Simulation summary

CoH3Zr (Cmcm) by rev-vdW-DF2 (remark: doubtful) -> total magnetic moment per formula unit 0.43 μB
FeCo3Ga2 (P4/mmm) by DFT-LDA -> net magnetic moment per formula unit 5.08 μB
O6RuSrTe (P312) by PBEsol+SOC (remark: other calculations of this phase find no net moment) -> total magnetic moment 2.00 μB per formula unit
C4Cl2Zr5 (P-3m1) by r2SCAN meta-GGA -> magnetic moment 0.00 μB per formula unit
Fe8IrNb3 (P3m1) by r2SCAN meta-GGA -> net magnetic moment 18.22 μB/formula unit
FeMn3Pt12 (P4/mmm) by r2SCAN meta-GGA -> total spin moment 18.69 μB per formula unit
BEuO5Ti (C2/c) by r2SCAN meta-GGA (remark: the magnetic order is undecided) -> net moment 6.0 μB per formula unit
Al2Ga3ZnZr2 (I4mm) by DFT (PBEsol) -> magnetic moment 0.00 μB/formula unit
CuFe2Pd3 (P4/mmm) by r²SCAN+rVV10 -> net magnetic moment 7.22 μB per formula unit
As2CrZr (P63mc) by r2SCAN meta-GGA -> total magnetic moment 0.00 μB per formula unit
BPt3Th (P4mm) by r2SCAN meta-GGA -> net magnetic moment 0.00 μB per formula unit
AsFeMn (Pnma) by r2SCAN meta-GGA -> magnetic moment 1.91 μB per formula unit
Y9Al (Cmmm) by r2SCAN meta-GGA -> magnetic moment 0.00 μB per formula unit
MoO7Sr3Zr (I4mm) by r2SCAN meta-GGA (remark: another spin order may be lower) -> magnetic moment per formula unit 1.73 μB
CoRe2Zn (P4mm) by PBEsol+SOC (remark: another spin order may be lower) -> magnetic moment per formula unit 0.89 μB
hexagonal DyFeO3 (P63cm) by r2SCAN meta-GGA (remark: 4f moments left out) -> net magnetic moment 0.00 μB per formula unit
CaCr3O4 (Pm-3n) by r²SCAN+U -> total magnetic moment 0.00 μB/formula unit
full-Heusler GeMnRh2 by r2SCAN meta-GGA -> total spin moment 5.02 μB/formula unit
Ba4O6V (R-3c) by r2SCAN meta-GGA (remark: another spin order may be lower) -> total spin moment 1.00 μB/formula unit
monoclinic wolframite-type CuO4W by r²SCAN+U -> magnetic moment per formula unit 0.00 μB
AuCa (Pm-3m) by r2SCAN meta-GGA -> net moment 0.00 μB per formula unit
BiF6Ru (R-3) by MS-PBEl (remark: other calculations of this phase find no net moment) -> net moment 1.00 μB per formula unit
Na3O11P3Th (P-1) by r2SCAN meta-GGA -> net moment per formula unit 0.00 μB
MnSn (P213) by HISS (remark: another spin order may be lower) -> total spin moment 4.15 μB/formula unit